[r²SCAN] Mg₂Ag₅Ga₂ in C2/c, #15: formation energy relative to the convex hull = 50 meV/atom, cohesive energy = 2.67 eV atom⁻¹, electronic DOS g(E_F) = 0.27 per eV per atom, band value of the electronic specific heat coefficient = 5.67 mJ/(mol K²), crystallographic density D_x = 7.51 g/cc